According to HSE06 + SOC, n-type carriers in ordered Mg0.8Zn0.2O (C2/m, #12) has a thermoelectric power (TEP) at 600 K with doping of 1e+18 per cubic centimetre of -447 uV/K, a thermoelectric power (TEP) at 600 K with doping of 1e+19 per cubic centimetre of -253 uV/K and a thermoelectric power (TEP) at 600 K with doping of 1e+20 per cubic centimetre of -93 uV/K.
According to r²SCAN + SOC, holes in GeSb2Te4 (R3m, #160) (remark: The undoped crystal's own electrons and holes change the coefficient by 10 μV/K or more up to 10¹⁹ per cm³ at 300 K, up to 10²⁰ at 600 K and up to 10²⁰ at 900 K, and the second set's often at heavier doping and lower temperature too. Those values hang on the overlap, and on giving electrons and holes the same relaxation time. r2SCAN can close a real gap. HSE06 gives these bands no gap) has a thermoelectric power (TEP) at 600 K with doping of 1e+18 per cubic centimetre of 44 uV/K, a thermoelectric power (TEP) at 600 K with doping of 1e+19 per cubic centimetre of 61 uV/K, a thermoelectric power (TEP) at 600 K with doping of 1e+20 per cubic centimetre of 113 uV/K and a thermoelectric power (TEP) at 600 K with doping of 1e+21 per cubic centimetre of 40 uV/K.
According to HSE06 + SOC, n-type carriers in PdSe6Br2 (P-1, #2) has a thermoelectric power (TEP) at 600 K with doping of 1e+18 per cubic centimetre of -715 uV/K, a thermoelectric power (TEP) at 600 K with doping of 1e+19 per cubic centimetre of -517 uV/K, a thermoelectric power (TEP) at 600 K with doping of 1e+20 per cubic centimetre of -319 uV/K and a thermoelectric power (TEP) at 600 K with doping of 1e+21 per cubic centimetre of -128 uV/K.
At the r²SCAN + SOC level, holes in AgAsF6 (R-3, #148) (remark: The holes are so heavy that they may hop rather than move in bands, which the calculation assumes) shows a thermoelectric power (TEP) at 600 K with doping of 1e+18 per cubic centimetre of 901 uV/K, a thermoelectric power (TEP) at 600 K with doping of 1e+19 per cubic centimetre of 703 uV/K, a thermoelectric power (TEP) at 600 K with doping of 1e+20 per cubic centimetre of 504 uV/K and a thermoelectric power (TEP) at 600 K with doping of 1e+21 per cubic centimetre of 304 uV/K.
According to r²SCAN + SOC, n-type carriers in GaNbF6 (R-3, #148) (remark: The electrons are so heavy that they may hop rather than move in bands, which the calculation assumes) has a thermoelectric power (TEP) at 600 K with doping of 1e+18 per cubic centimetre of -842 uV/K, a thermoelectric power (TEP) at 600 K with doping of 1e+19 per cubic centimetre of -643 uV/K, a thermoelectric power (TEP) at 600 K with doping of 1e+20 per cubic centimetre of -445 uV/K and a thermoelectric power (TEP) at 600 K with doping of 1e+21 per cubic centimetre of -246 uV/K.
At the HSE06 + SOC level, n-type carriers in SrTa2O3(PO4)2 (R-3m, #166) shows a thermoelectric power (TEP) at 600 K with doping of 1e+18 per cubic centimetre of -603 uV/K, a thermoelectric power (TEP) at 600 K with doping of 1e+19 per cubic centimetre of -406 uV/K, a thermoelectric power (TEP) at 600 K with doping of 1e+20 per cubic centimetre of -222 uV/K and a thermoelectric power (TEP) at 600 K with doping of 1e+21 per cubic centimetre of -134 uV/K.
At the r²SCAN + SOC level, n-type carriers in TiS2 (P63mc, #186) (remark: The undoped crystal's own electrons and holes change the coefficient by 10 μV/K or more up to 10¹⁹ per cm³ at 300 K, up to 10²⁰ at 600 K and up to 10²¹ at 900 K, and the second set's often at heavier doping and lower temperature too. Those values, of which some even have their sign reversed, hang on the gap, and on giving electrons and holes the same relaxation time. r2SCAN usually makes a gap too narrow. HSE06 gives these bands a gap of 0.68 eV) shows a thermoelectric power (TEP) at 600 K with doping of 1e+18 per cubic centimetre of 80 uV/K, a thermoelectric power (TEP) at 600 K with doping of 1e+19 per cubic centimetre of 24 uV/K, a thermoelectric power (TEP) at 600 K with doping of 1e+20 per cubic centimetre of -277 uV/K and a thermoelectric power (TEP) at 600 K with doping of 1e+21 per cubic centimetre of -168 uV/K.
At the HSE06 + SOC level, holes in Mg3Cu2Zn2P4 (P-3m1, #164) shows a thermoelectric power (TEP) at 600 K with doping of 1e+18 per cubic centimetre of 3 uV/K, a thermoelectric power (TEP) at 600 K with doping of 1e+19 per cubic centimetre of 66 uV/K and a thermoelectric power (TEP) at 600 K with doping of 1e+20 per cubic centimetre of 143 uV/K.
At the r²SCAN + SOC level, holes in ordered CuGaTe0.5S1.5 (C2, #5) (remark: The undoped crystal's own electrons and holes change the coefficient by 10 μV/K or more up to 10¹⁸ per cm³ at 900 K, and the second set's often at heavier doping and lower temperature too. Those values hang on the gap, and on giving electrons and holes the same relaxation time. r2SCAN usually makes a gap too narrow. HSE06 gives these bands a gap of 1.74 eV) shows a thermoelectric power (TEP) at 600 K with doping of 1e+18 per cubic centimetre of 645 uV/K, a thermoelectric power (TEP) at 600 K with doping of 1e+19 per cubic centimetre of 449 uV/K, a thermoelectric power (TEP) at 600 K with doping of 1e+20 per cubic centimetre of 268 uV/K and a thermoelectric power (TEP) at 600 K with doping of 1e+21 per cubic centimetre of 137 uV/K.
At the r²SCAN + SOC level, electrons in Ca4Bi6O13 (Amm2) shows a thermoelectric power (TEP) at 600 K with doping of 1e+18 per cubic centimetre of -605 uV/K, a thermoelectric power (TEP) at 600 K with doping of 1e+19 per cubic centimetre of -407 uV/K, a thermoelectric power (TEP) at 600 K with doping of 1e+20 per cubic centimetre of -209 uV/K and a thermoelectric power (TEP) at 600 K with doping of 1e+21 per cubic centimetre of -40 uV/K.
According to r²SCAN + SOC, n-type carriers in lucabindiite (KAs4O6Cl) has a thermoelectric power (TEP) at 600 K with doping of 1e+18 per cubic centimetre of -702 uV/K, a thermoelectric power (TEP) at 600 K with doping of 1e+19 per cubic centimetre of -504 uV/K, a thermoelectric power (TEP) at 600 K with doping of 1e+20 per cubic centimetre of -310 uV/K and a thermoelectric power (TEP) at 600 K with doping of 1e+21 per cubic centimetre of -141 uV/K.
According to HSE06 + SOC, n-type carriers in Na2ZnS2 (Ibam, #72) has a thermoelectric power (TEP) at 600 K with doping of 1e+18 per cubic centimetre of -414 uV/K, a thermoelectric power (TEP) at 600 K with doping of 1e+19 per cubic centimetre of -223 uV/K and a thermoelectric power (TEP) at 600 K with doping of 1e+20 per cubic centimetre of -75 uV/K.